[r²SCAN+rVV10] ZrHCl [R-3m, rhombohedral]: cell volume (hexagonal axes, Z = 6) = 272.7 Å³
[HSE06+D3] LBO (LiB3O5) [Pna21]: volume of the unit cell (Z = 4) = 313.9 Å³
[GFN1-xTB (tight binding)] Ga2InP3 [P3m1]: cell volume = 140.7 Å³, number of atoms in the cell = 6, volume per atom = 23.45 Å³
[PBE] GeCO4 [C2, monoclinic]: unit cell volume (Z = 4) = 281.8 Å³
[PBEsol] NaBrCl2 [R-3m, rhombohedral]: unit cell volume (hexagonal axes) = 307.6 Å³, number of formula units Z = 3, volume per atom = 25.63 Å³
[revPBE0] Mg3ZnO4 [P-6m2, hexagonal]: cell volume = 90.29 Å³, number of formula units Z = 1
[HSE06] Cu5Ge [C2/m, monoclinic]: cell volume V = 149.7 Å³, number of formula units Z = 2
[CHGNet 0.3.0+D3(BJ) (machine-learned potential)] CdI2-type HfS2: volume of the unit cell (Z = 1) = 65.63 Å³, volume per atom = 21.88 Å³
[SevenNet-l3i5 (machine-learned potential)] Y2C electride [R-3m]: unit cell volume (hexagonal axes, 9 atoms) = 208.2 Å³
[r2SCAN] LaNiSb [P6_3/mmc, hexagonal]: volume of the conventional unit cell = 143.0 Å³, number of formula units Z = 2
[PET-OMat-S (machine-learned potential)] Tl3PBr6 [Fm-3m, cubic]: conventional cell volume (Z = 4) = 1445 Å³
[TM] TiRh3In2 [P4/mmm, tetragonal]: volume of the conventional unit cell = 95.23 Å³, number of atoms in the cell = 6
[r2SCAN] NaYCd2S4 [P-3m1, trigonal]: conventional cell volume = 192.8 Å³, number of atoms in the cell = 8
[SevenNet-0+D3(BJ) (machine-learned potential)] cubic BaZrO3 [Pm-3m]: volume of the conventional unit cell (5 atoms) = 75.78 Å³
[r2SCAN] Ti3MnAl2 [Cmmm, orthorhombic]: cell volume = 360.2 Å³, number of formula units Z = 4
[r2SCAN] Ba2SrNb2As4 [C2/m, monoclinic]: unit cell volume = 520.6 Å³, number of formula units Z = 2
[PET-OMAD-S (machine-learned potential)] ZrSi3Ge4 [P3m1, trigonal]: cell volume V = 183.5 Å³, number of formula units Z = 1
[EAM (force field)] Ni2Pd2Cu [Cmcm, orthorhombic]: unit cell volume = 257.8 Å³, number of formula units Z = 4, volume per atom = 12.89 Å³
[PBE] PbSi2C2Sn [Imm2, orthorhombic]: unit cell volume = 225.7 Å³, number of atoms in the cell = 12
[MACE-MPA-0 (machine-learned potential)] RhAl4 [I4/m, tetragonal]: unit cell volume (10 atoms) = 148.8 Å³
[PBE] Zr2Nb2WRe [C2/m, monoclinic]: cell volume V = 230.8 Å³, number of atoms in the cell = 12, volume per atom = 19.23 Å³
[PET-OMat-S (machine-learned potential)] Ag6CdIn [P4/mmm, tetragonal]: cell volume = 150.4 Å³, number of formula units Z = 1
[LAK] NbCo2Cu [Fm-3m, cubic] (remark: doubtful: a missing or small moment may come from starting with too little spin, or none): cell volume = 204.3 Å³, number of atoms in the cell = 16
[PET-MAD-S 1.6 (machine-learned potential)] Ca3PCl3 perovskite: volume of the conventional unit cell (7 atoms) = 183.8 Å³
[r²SCAN+rVV10] Bi4Te4SeS [P2/m, monoclinic]: unit-cell volume = 325.3 Å³, number of formula units Z = 1
[SevenNet-0 (machine-learned potential)] TiCuPtAl [F-43m] (remark: doubtful: it relaxed to a cell whose proportions differ from the given one's by over 8%): cell volume V = 230.4 Å³, number of formula units Z = 4
[rigid-ion Morse (force field)] SnGe2O6 [C222, orthorhombic]: volume of the unit cell (18 atoms) = 345.6 Å³, volume per atom = 19.20 Å³
[r²SCAN+rVV10] Nb5Mn [P4/mmm]: volume of the conventional unit cell (6 atoms) = 99.67 Å³
[PET-OMAD-S (machine-learned potential)] YAg2Si2 [I4/mmm, tetragonal]: unit-cell volume = 178.5 Å³, number of formula units Z = 2
[r²SCAN+rVV10] K2BeTe2 [Ibam]: unit cell volume (Z = 4) = 646.2 Å³
[rev-vdW-DF2] Ta4SeS [P4/nmm, tetragonal]: conventional cell volume = 214.9 Å³, number of formula units Z = 2
[PBE] schreibersite (Fe3P): unit-cell volume = 357.7 Å³, number of atoms in the cell = 32